Crystal & Space group & System & Theory & Remark & Result \\
\hline
KInO2 & P63/mmc & - & PBEsol & doubtful & hole mass (harmonic mean over directions) 1.679 m_e \\
Fe$_{2}$N$_{3}$NaSr$_{2}$ & C2/c & [100] axis strained by -4.5%, remaining dimensions unchanged & r2SCAN & - & hole mass (harmonic mean over directions) 1.237 m_e; largest spin moment on one atom 2.636 μB; energy relative to the unstrained cell 10.30 meV/atom; uniaxial stress, positive in tension -4.449 GPa \\
AlAsGa$_{6}$Sb$_{6}$ & Imm2 & - & r2SCAN+SOC & - & hole mass (harmonic mean over directions) 0.062 m_e \\
Na$_{2}$PSe$_{4}$Tl & I-42m & - & r2SCAN & doubtful & hole mass (harmonic mean over directions) 1.611 m_e \\
GaO$_{5}$SrTa & C2/c & uniaxial [010] strain of +0.75% & PBEsol & - & hole mass (harmonic mean over directions) 2.459 m_e; energy relative to the unstrained cell 0.428 meV/atom; uniaxial stress, positive in tension 1.475 GPa \\
AlN$_{3}$Sc$_{2}$ & Cm & - & PBEsol & - & hole mass (harmonic mean over directions) 0.419 m_e \\
PbGeSi4N8 & I-4 & - & BEEF-vdW & - & hole mass (harmonic mean over directions) 1.589 m_e; shear modulus (Hill average) 105.0 GPa; Young's modulus (Hill average) 267.8 GPa; elastic constant C11 304.8 GPa; elastic constant C12 149.5 GPa \\
Cd$_{3}$Cl$_{3}$Sb & Pm & - & PBEsol & - & hole mass (harmonic mean over directions) 0.204 m_e; shear modulus (Hill average) 5.47 GPa; Young's modulus (Hill average) 14.25 GPa; Poisson's ratio (Hill average) 0.303; longitudinal speed of sound in a polycrystal 2.199 km/s \\